DFT results

| Formula | Symmetry | System | experiment | Theory | Remark | Result |
|---|---|---|---|---|---|---|
| Cs2HfS3 | Cmcm | - | - | r²SCAN, harmonic, at constant volume | - | harmonic heat capacity at 298 K by r2SCAN 140.4 J/(mol K) |
| ZnAlCrO4 | Imma | - | - | r²SCAN+U | - | vibrational entropy (50 K) 2.8 J/(mol K); vibrational entropy (100 K) 16.1 J/(mol K); vibrational entropy (200 K) 56.7 J/(mol K); vibrational entropy (298 K) 98.7 J/(mol K); vibrational entropy (600 K) 198.1 J/(mol K); vibrational entropy (1000 K) 282.1 J/(mol K) |
| niobium monoxide (NbO) | Pm-3m | - | heat capacity = 9.86 cal/(mol K) (298 K) | r²SCAN | - | isochoric heat capacity (50 K) 4.8 J/(mol K); isochoric heat capacity (100 K) 17.2 J/(mol K); isochoric heat capacity (200 K) 32.4 J/(mol K); isochoric heat capacity (298 K) 40.0 J/(mol K); isochoric heat capacity (600 K) 47.0 J/(mol K); isochoric heat capacity (1000 K) 48.8 J/(mol K) |
| CaHgSn | P63mc | - | - | r²SCAN | - | energy above hull 0.0 meV/atom; cohesive energy 2.54 eV/atom; states at Fermi level 0.12 per eV per atom; unenhanced Sommerfeld coefficient 0.81 mJ/(mol K²); density 7.55 g/cm³; formation energy with spin-orbit coupling -0.640 eV/atom |
| BaAu3In2 | Cmcm | - | - | r²SCAN | - | energy above hull 29 meV/atom; cohesive energy 3.42 eV/atom; states at Fermi level 0.48 per eV per atom; unenhanced Sommerfeld coefficient 6.84 mJ/(mol K²); density 10.51 g/cm³; formation energy with spin-orbit coupling -0.577 eV/atom |
| LaAu8Ga4 | I4/mmm | - | - | r²SCAN | - | energy above hull 60 meV/atom; cohesive energy 3.61 eV/atom; states at Fermi level 0.34 per eV per atom; unenhanced Sommerfeld coefficient 10.3 mJ/(mol K²); density 13.99 g/cm³; formation energy with spin-orbit coupling -0.335 eV/atom |
| RhCu3Al6 | P3m1 | - | - | r²SCAN | - | energy above hull 0.0 meV/atom; cohesive energy 4.31 eV/atom; states at Fermi level 0.16 per eV per atom; unenhanced Sommerfeld coefficient 3.8 mJ/(mol K²); density 5.11 g/cm³ |
| Hf5BN4 | I4/m | - | - | r²SCAN | - | specific heat at 300 K 0.210 J/(g K); electrons part of heat capacity 2 J/(mol K) |
| amorphous Ti55N19Zr14Y12 | - | - | - | r²SCAN | a learned potential made the glass; some cells are partly ordered | states at Fermi level 0.91 per eV per atom; bare Sommerfeld coefficient 2.5 ×10⁻⁴ k_B/K per atom |
| Ba2Sn2Sb2P | C2/m | - | - | r²SCAN+rVV10 | - | energy above hull 60 meV/atom; cohesive energy 3.66 eV/atom; states at Fermi level 0.27 per eV per atom; unenhanced Sommerfeld coefficient 4.48 mJ/(mol K²); density 5.67 g/cm³; formation energy with spin-orbit coupling -0.726 eV/atom |
| CaTa4Se8 | R-3m | - | - | r²SCAN | - | energy above hull 105 meV/atom; cohesive energy 5.19 eV/atom; states at Fermi level 0.52 per eV per atom; unenhanced Sommerfeld coefficient 15.9 mJ/(mol K²); density 7.42 g/cm³; formation energy with spin-orbit coupling -1.021 eV/atom |
| TiVO4 | Pmn21 | using the VWO4 cell parameters | - | PBEsol+DMFT | - | electronic heat capacity coefficient γ 30.492 mJ/(mol K²) |
| Pd3Zn | R-3m | - | - | PBEsol+DMFT | - | electronic heat capacity coefficient γ 7.440 mJ/(mol K²) |
| Sn5O6 | P21/c | - | - | r²SCAN+rVV10 | - | vibrational entropy (50 K) 34 J/(mol K); vibrational entropy (100 K) 94 J/(mol K); vibrational entropy (200 K) 199 J/(mol K); vibrational entropy (298 K) 282 J/(mol K); vibrational entropy (600 K) 452 J/(mol K); vibrational entropy (1000 K) 586 J/(mol K) |
| Mg5In2Sn2 | C2/m | - | - | r²SCAN | - | energy above hull 114 meV/atom; cohesive energy 2.30 eV/atom; states at Fermi level 0.36 per eV per atom; unenhanced Sommerfeld coefficient 7.65 mJ/(mol K²); density 4.51 g/cm³; formation energy with spin-orbit coupling -0.096 eV/atom |
| Ca2Ni4As3P | P-4m2 | - | - | r²SCAN | - | energy above hull 38 meV/atom; cohesive energy 4.23 eV/atom; states at Fermi level 0.60 per eV per atom; unenhanced Sommerfeld coefficient 14.0 mJ/(mol K²); density 6.02 g/cm³ |